Computed values

## La3Bi2Se (Immm)
r2SCAN+rVV10 results
density of states at the Fermi level: 0.36 per eV per atom